DFT results

Al3LuO6 (space group R3, rhombohedral) was studied in SevenNet-0 (machine-learned potential), where its lowest zone-centre optic mode frequency (negative when imaginary) equals 153.6 cm⁻¹.